Within DFT (PBE), AuLi [#166] is found to have a unit cell volume (hexagonal axes) of 96.05 Å³ and a number of atoms in the cell of 6. ZnHgMg₂S₄ [#160] was studied in DFT (PBEsol), where its unit cell volume (hexagonal axes) equals 537.1 Å³ and its number of atoms in the cell equals 24. Au₂KRbSeS [#38] was studied in MACE-MPA-0 (machine-learned potential), where its unit cell volume equals 390.3 Å³ and its number of atoms in the cell equals 12. Ca4Mg2Te5S [C2/m] was studied in hybrid DFT (HSE06), where its unit cell volume equals 695.1 Å³, its number of formula units Z equals 2 and its volume per atom equals 28.96 Å³. Hf₂N [#58] was studied in DFT (PBEsol), where its unit cell volume (Z = 2) equals 90.21 Å³. cubic ZrCoF₆ was studied in DFT (LDA), where its unit cell volume (32 atoms) equals 496.0 Å³. GeBi₂Te₄ [#166] was studied in rVV10, where its unit cell volume (hexagonal axes) equals 712.2 Å³ and its number of formula units Z equals 3. Within DFT (PBE), wurtzite AlP is found to have a unit cell volume (4 atoms) of 83.52 Å³.